compound	symmetry	theory	net magnetic moment μ [μB/atom]
In2SbSe	P4/mmm, No. 123	r²SCAN	0.0
PbMnF6	R-3	BEEF-vdW	0.4